DFT results

We ran DFT-HSE06 on Cl substituting for S in palladium thiophosphate (Pd₃P₂S₈) [P3̄m1, #164] (Wyckoff position 2d (1/3, 2/3, 0.6)) (remark: further charges may be stable) and found that its transition level above valence band (+1/-1) is 2.01 eV and its transition level below conduction band (+1/-1) is 0.59 eV.
When In₂Si [Fm3̄m, #225] is calculated with DFT-PBEsol, the computed band gap is 0.00 eV.
We ran GW (G0W0@r2SCAN) on Cu2GaAlTe4 [I-42m] and found that its quasiparticle weight at valence top is 0.73 and its quasiparticle weight at conduction bottom is 0.76.
We ran r2SCAN+rVV10 on hafnium diarsenide (HfAs₂) [Pnma, #62] and found that its energy of formation is -0.88 eV per atom.
We ran DFT-r2SCAN on TaVFe2 [P4/mmm] and found that its states at the Fermi level per eV per atom of its element (Ta 5d) is 0.84, its states at the Fermi level per eV per atom of its element (V 3d) is 0.63 and its states at the Fermi level per eV per atom of its element (Fe 3d) is 0.65.
When CsAg(NO3)2 [C2/m] is calculated with DFT-r2SCAN, the electron Frohlich coupling is 15.3 and the mean longitudinal polar phonon is 20 meV.
When C₂₈H₂₂N₈O₆ [P1̄, #2] is calculated with r2SCAN+rVV10, the energy above hull is 260 meV/atom, the cohesive energy is 5.19 eV/atom and the density is 1.57 g/cm³.
When Cu₂HgSiSe₃S [Cm, #8] is calculated with DFT-r2SCAN, the elastic constant (C11) is 109 GPa, the elastic constant (C12) is 37.3 GPa, the elastic constant (C13) is 58.4 GPa, the elastic constant (C22) is 121 GPa, the elastic constant (C23) is 57.8 GPa and the elastic constant (C33) is 86.2 GPa.
We ran r2SCAN+rVV10 with HSE06 band edges on Co substituting for Ga in ordered Ga₀.₅Al₀.₅Sb [P4̄m2, #115] (at the allowed chemical potentials that minimize its formation energy) and found that its formation energy with Fermi level at valence band top (charge 0) is 2.01 eV, its formation energy with Fermi level at valence band top (charge -1) is 2.10 eV and its formation energy with Fermi level at valence band top (charge -2) is 3.34 eV.
When Mn2NiZnN [P4/mmm] is calculated with DFT-r2SCAN, the quadrupole coupling size (Ni) is 1.45 MHz, the highest NQR line (Ni) is 0.775 MHz, the field gradient Vzz (Zn) is -2.35 ×10²¹ V/m², the field gradient's asymmetry (Zn) is 0.00, the quadrupole coupling size (Zn) is 6.93 MHz and the highest NQR line (Zn) is 2.08 MHz.
We ran DFT-PBEsol on L12 Pt₃Ag [Pm3̄m, #221] ((001) in-plane biaxial strain of +0.8%) (remark: doubtful) and found that its density of states within about 0.2 eV of the Fermi level is 0.916 states/eV per atom.
We ran DFT-HSE06 on PdU2S4 [Fdd2] and found that its computed least direct gap is 1.11 eV.